Computed values

self-consistent phonons (a learned potential corrected by r²SCAN, on DFT's structure as the potential relaxed it when warm) predicts that Ru$_{2}$Ni$_{2}$La$_{2}$PbSrO$_{12}$ in R3 (temperature: 300) has a vibrational contribution to the free energy at 300 K by SCPH with an interatomic potential corrected to the r2SCAN level of 22.1 meV per atom, a vibrational entropy at 300 K from SCPH with an r2SCAN-corrected machine-learning potential of 464 J/(mol K), a dynamical stabilization temperature (SCPH, r2SCAN-corrected potential) of 0.0 K and a lattice anharmonicity σ at 300 K (SCPH with an r²SCAN-corrected force field, zero-point effects omitted) of 0.22.

self-consistent phonons (a learned potential corrected by r²SCAN, on DFT's structure as the potential relaxed it when warm) gives BiGaO3 in R3c (temperature: 300) a vibrational contribution to the free energy at 300 K by SCPH with an interatomic potential corrected to the r2SCAN level of 22.7 meV per atom, a vibrational entropy at 300 K from SCPH with an r2SCAN-corrected machine-learning potential of 115.0 J/(mol K), a dynamical stabilization temperature (SCPH, r2SCAN-corrected potential) of 0.0 K and a lattice anharmonicity σ at 300 K (SCPH with an r²SCAN-corrected force field, zero-point effects omitted) of 0.26.

self-consistent phonons (a learned potential corrected by r²SCAN+rVV10, on DFT's structure as the potential relaxed it when warm) predicts that KRhSe2 in R-3m (temperature: 300) has a vibrational contribution to the free energy at 300 K by SCPH with an interatomic potential corrected to the r2SCAN level of -23.4 meV per atom, a vibrational entropy at 300 K from SCPH with an r2SCAN-corrected machine-learning potential of 134.4 J/(mol K), a dynamical stabilization temperature (SCPH, r2SCAN-corrected potential) of 0.0 K and a lattice anharmonicity σ at 300 K (SCPH with an r²SCAN-corrected force field, zero-point effects omitted) of 0.19.

self-consistent phonons (a learned potential corrected by r²SCAN, on DFT's structure as the potential relaxed it when warm) predicts that NaRhS2 in R-3m (temperature: 300) has a vibrational contribution to the free energy at 300 K by SCPH with an interatomic potential corrected to the r2SCAN level of 3.4 meV per atom, a vibrational entropy at 300 K from SCPH with an r2SCAN-corrected machine-learning potential of 104.8 J/(mol K), a dynamical stabilization temperature (SCPH, r2SCAN-corrected potential) of 0.0 K and a lattice anharmonicity σ at 300 K (SCPH with an r²SCAN-corrected force field, zero-point effects omitted) of 0.19.

self-consistent phonons (a learned potential corrected by r²SCAN, on DFT's structure as the potential relaxed it when warm) predicts that Mg$_{3}$BaSi$_{4}$O$_{12}$ in C2 (temperature: 300) has a vibrational contribution to the free energy at 300 K by SCPH with an interatomic potential corrected to the r2SCAN level of 67.5 meV per atom, a vibrational entropy at 300 K from SCPH with an r2SCAN-corrected machine-learning potential of 302 J/(mol K), a dynamical stabilization temperature (SCPH, r2SCAN-corrected potential) of 0.0 K and a lattice anharmonicity σ at 300 K (SCPH with an r²SCAN-corrected force field, zero-point effects omitted) of 0.18.

self-consistent phonons (a learned potential corrected by r²SCAN+rVV10, on DFT's structure as the potential relaxed it when warm) gives PtGeSe in Pca2$_{1}$ (temperature: 300) a vibrational contribution to the free energy at 300 K by SCPH with an interatomic potential corrected to the r2SCAN level of -13.9 meV per atom, a vibrational entropy at 300 K from SCPH with an r2SCAN-corrected machine-learning potential of 93.3 J/(mol K), a dynamical stabilization temperature (SCPH, r2SCAN-corrected potential) of 0.0 K and a lattice anharmonicity σ at 300 K (SCPH with an r²SCAN-corrected force field, zero-point effects omitted) of 0.14.